First-principles data

compound & method & remark & static permittivity of the film along the normal \\
\hline
HfSiO$_4$(101)/bcc W(110) junction & r2SCAN+rVV10 & this method missed its lab check & 11.6 \\
SiO$_2$(100) (I$\bar{4}$2d)/Fe(110) junction & r2SCAN+rVV10 & this method missed its lab check & 3.77 \\